DFT results

Calculations on LiNbO2 (space group P63/mmc) (at 300 K) with r²SCAN yield a κL of 20 W/mK, a κL (isotopically pure) of 21 W/mK, a κph with boundary scattering for 100 nm grains of 16 W/mK, a phonon thermal diffusivity of 6.3 mm²/s, a volumetric heat capacity at constant volume of 3.24 MJ/(m³ K) and a Cv-weighted anharmonic phonon linewidth as % of frequency of 1.6.